Simulation summary

When glassy germanium-antimony-selenium-sulfur (7 at.% Ge, 30 at.% Sb, 56 at.% Se and 7 at.% S) is calculated with r2SCAN+rVV10 (remark: a learned potential made the glass), the S_vib(300 K) is 5.14 k_B per atom and the ZPE is 24.6 meV per atom.

We ran r2SCAN on amorphous Co80P20 (remark: a learned potential made the glass) and found that its S_vib(300 K) is 3.33 k_B per atom and its ZPE is 41.1 meV per atom.

We ran r2SCAN+rVV10 on glassy Sn19In9.5Zn9.5O61.9 (remark: a learned potential made the glass) and found that its S_vib(300 K) is 2.57 k_B per atom and its ZPE is 64.1 meV per atom.

When glassy Al21.4Si15.5O63.1 is calculated with r2SCAN+rVV10 (remark: a learned potential made the glass), the S_vib(300 K) is 1.62 k_B per atom and the ZPE is 97.1 meV per atom.

We ran r2SCAN+rVV10 on glassy germanium-antimony-selenium (37 at.% Ge, 5 at.% Sb and 58 at.% Se) (remark: a learned potential made the glass) and found that its S_vib(300 K) is 4.86 k_B per atom and its ZPE is 26.7 meV per atom.

We ran r2SCAN+rVV10 on amorphous SnO2 (remark: a learned potential made the glass) and found that its S_vib(300 K) is 2.36 k_B per atom and its ZPE is 69.0 meV per atom.

When glassy indium-germanium-selenium (18 at.% In, 28 at.% Ge and 54 at.% Se) is calculated with r2SCAN+rVV10 (remark: a learned potential made the glass), the S_vib(300 K) is 4.99 k_B per atom and the ZPE is 24.8 meV per atom.

We ran r2SCAN on non-crystalline cobalt-niobium-iron-silicon (73 at.% Co, 16 at.% Nb, 6 at.% Fe and 5 at.% Si) (remark: a learned potential made the glass; some cells are partly ordered) and found that its S_vib(300 K) is 3.64 k_B per atom and its ZPE is 35.9 meV per atom.

When non-crystalline zirconium-titanium-boron (59 at.% Zr, 16 at.% Ti and 25 at.% B) is calculated with r2SCAN (remark: a learned potential made the glass), the S_vib(300 K) is 3.57 k_B per atom and the ZPE is 43.6 meV per atom.

We ran r2SCAN+rVV10 on glassy Si0.659N0.341:H (12 at.% H, 2.165 g/cm3) (remark: a learned potential made the glass) and found that its S_vib(300 K) is 1.70 k_B per atom and its ZPE is 103 meV per atom.

When non-crystalline calcium-zirconium-magnesium-phosphorus (59 at.% Ca, 20 at.% Zr, 16 at.% Mg and 5 at.% P) is calculated with r2SCAN (remark: a learned potential made the glass; the alloy has partly unmixed), the S_vib(300 K) is 4.74 k_B per atom and the ZPE is 25.0 meV per atom.

We ran r2SCAN+rVV10 on glassy Al18.6Y9.1Hf6.8Zr3.4O62 (remark: a learned potential made the glass) and found that its S_vib(300 K) is 2.09 k_B per atom and its ZPE is 76.7 meV per atom.